Computed values

1. monoclinic In3Ga4AlAs8 [Pm, #6], -1% biaxial strain in the (010) plane: GW (G₀W₀@r2SCAN) calculated band-gap energy 0.86 eV
2. 2H-molybdenum disulfide [P63/mmc, #194], nearest-neighbor Va_S–Ta_Mo pair: HSE06 pair binding energy for EF at the VBM (positive = bound) 0.05 eV, pair binding energy for EF at midgap (positive = bound) 0.05 eV, pair binding energy for EF at the CBM (positive = bound) -0.54 eV, pair binding energy for neutral pair from neutral constituents (positive = bound) 0.05 eV